First-principles data

At the r²SCAN level, FeIr3 [Pmmm] shows a maximum spin moment within an atomic sphere of 3.12 μB.

According to r2SCAN+rVV10, tetragonal GdTeCl [P4/nmm] has a maximum spin moment within an atomic sphere of 7.02 μB.

According to r2SCAN+rVV10, orthorhombic PaAgKTe₃ [Cmcm] has a maximum spin moment within an atomic sphere of 1.08 μB.

At the r2SCAN+rVV10 level, monoclinic C₁₄H₁₀Cl₄Fe₂N₈ [P2₁/c] shows a maximum spin moment within an atomic sphere of 3.43 μB and an energy of the lowest competing magnetic order relative to the lowest altermagnetic order of -5.4 meV per magnetic atom.

According to r²SCAN, tetragonal AuCuRhMn [I4̄m2] has a maximum spin moment within an atomic sphere of 4.01 μB.

At the r²SCAN level, rhombohedral PuPa₂O₇ [R3̄m] shows a maximum spin moment within an atomic sphere of 3.57 μB.

According to r²SCAN, tetragonal IrBa₃O₆ [P4/mnc] has a maximum spin moment within an atomic sphere of 1.18 μB and an energy of the lowest competing magnetic order relative to the lowest altermagnetic order of -1.3 meV per magnetic atom.

At the r²SCAN level, Sr2Ag(AsO4)2 [C2/m] shows a maximum spin moment within an atomic sphere of 0.45 μB.

At the r²SCAN level, monoclinic Ru₆WV₅ [P2/m] shows a maximum spin moment within an atomic sphere of 1.01 μB.

According to r²SCAN, AuCu3-type UGe₃ has a maximum spin moment within an atomic sphere of 1.79 μB.

At the r2SCAN+rVV10 level, orthorhombic MnCoTe [Cmcm] shows a maximum spin moment within an atomic sphere of 3.46 μB.

At the r²SCAN level, Sc4HfAl5 [P4/mmm] shows a maximum spin moment within an atomic sphere of 0.26 μB.

According to r2SCAN+U, monoclinic Au₂PdNiO₄ [C2/m] has a maximum spin moment within an atomic sphere of 1.67 μB.

At the r2SCAN+U level, Co6(P3O10)(P2O7)2 [P21/m] shows a maximum spin moment within an atomic sphere of 2.77 μB and an energy of the lowest competing magnetic order relative to the lowest altermagnetic order of -0.8 meV per magnetic atom.

According to r2SCAN+U, monoclinic CuFe₂O₁₀P₂ [P2₁/c] has a maximum spin moment within an atomic sphere of 3.79 μB and an energy of the lowest competing magnetic order relative to the lowest altermagnetic order of -6.5 meV per magnetic atom.

At the r²SCAN level, orthorhombic AlCo₅Y₁₂ [Immm] shows a maximum spin moment within an atomic sphere of 1.52 μB.

According to r²SCAN, CeZnPO [R-3m] has a maximum spin moment within an atomic sphere of 0.90 μB.

According to r2SCAN+U, La4Mn5Si4O22 [C2/m] has a maximum spin moment within an atomic sphere of 4.23 μB.

At the r²SCAN level, orthorhombic MnNb₂B₂ [Immm] shows a maximum spin moment within an atomic sphere of 2.50 μB.

According to r2SCAN+rVV10, AgBiNpS4 [Imma] has a maximum spin moment within an atomic sphere of 2.94 μB.

According to r2SCAN+U, triclinic Ga₃FeLa₄O₁₂ [P1̄] has a maximum spin moment within an atomic sphere of 3.98 μB.

According to r²SCAN, orthorhombic CoTi₄C₂ [Cmcm] has a maximum spin moment within an atomic sphere of 0.62 μB.

According to r²SCAN, tetragonal PtFeSc₂C [P4/mmm] has a maximum spin moment within an atomic sphere of 1.90 μB.

According to r²SCAN, triclinic WMn₂Se₄ [P1] has a maximum spin moment within an atomic sphere of 3.59 μB.

At the r2SCAN+U+rVV10 level, C3H7MnNO7 [P212121] shows a maximum spin moment within an atomic sphere of 4.24 μB, a mean spin-splitting energy over the uppermost 1 eV of the occupied bands of 0.007 eV, an average spin splitting in the lowest 1 eV of unoccupied states of 0.008 eV and an energy of the lowest competing magnetic order relative to the lowest altermagnetic order of 0.5 meV per magnetic atom.

At the r²SCAN level, hexagonal PdTiAs [P6̄2m] shows a maximum spin moment within an atomic sphere of 0.79 μB.

According to r²SCAN, monoclinic Ir₅NiFe₄ [C2/m] has a maximum spin moment within an atomic sphere of 3.15 μB.

According to r²SCAN, BaFe2GeN2 [P21/m] has a maximum spin moment within an atomic sphere of 1.40 μB.

According to r2SCAN+U, Li5Cr2V3O10 [P-1] has a maximum spin moment within an atomic sphere of 2.34 μB.

At the r²SCAN level, PaGeSe [I4/mmm] shows a maximum spin moment within an atomic sphere of 0.34 μB.

At the r²SCAN level, Na4Sc3NpSe8 [R-3m] shows a maximum spin moment within an atomic sphere of 3.66 μB.

At the r2SCAN+U level, monoclinic MnNaBO₃ [C2/c] shows a maximum spin moment within an atomic sphere of 4.24 μB and an energy of the lowest competing magnetic order relative to the lowest altermagnetic order of -4.2 meV per magnetic atom.